First-principles data

magnesium manganese sulfide (Mg₃MnS₄) (P2/c, #13) / DFT-r2SCAN / Mg root mean square displacement (1D RMSD) at 298 K 0.095 angstrom / Mn root mean square displacement (1D RMSD) at 298 K 0.101 angstrom / S root mean square displacement (1D RMSD) at 298 K 0.082 angstrom
AgAu9Sn2 (P-1) / DFT-r2SCAN / computed Eg 0.00 eV
CrInTeO₆ (P3̄1c, #163) / r2SCAN+SOC / Cr orbital magnetic moment (spin quantization axis along [−0.03 0 1]) -0.027 μB / Cr orbital magnetic moment (spin quantization axis along [1 0 0.01]) -0.025 μB
cesium neodymium holmium oxide (Cs₃Nd₂HoO₆) (C2/m, #12) / DFT-r2SCAN / formation energy from the elements -2.80 eV atom⁻¹
L12 LaSn3 (Pm-3m) / DFT-PBEsol / electron-phonon resistivity at 300 K 19.3 μΩ·cm [experiment: resistivity 19.5 μΩ cm (AuCu3 type, single crystal, 300 K, four-probe dc)]
lutetium hafnium carbide (LuHf₃C₄) (Cmmm, #65), start: r²SCAN / G₀W₀@r2SCAN / inelastic lifetime τ of 2 eV electrons in the G0W0 approximation 14.1 fs / G₀W₀ IMFP for 2 eV electrons 13.7 nm / τh at 2 eV (G₀W₀) 5.2 fs / inelastic mean free path (IMFP) of 2 eV holes from G₀W₀ 1.1 nm / G₀W₀ IMFP for 5 eV electrons 2.9 nm
Zr₃Zn₂In intermetallic (P4/mmm, #123) / MACE-MPA-0 (machine-learned potential) / min. optical phonon freq. at Γ (imag. as negative) 73.27 cm⁻¹
Mn₃Ir intermetallic (Cmcm, #63) / DFT-r2SCAN / shear elastic modulus 76 GPa / elastic modulus 194 GPa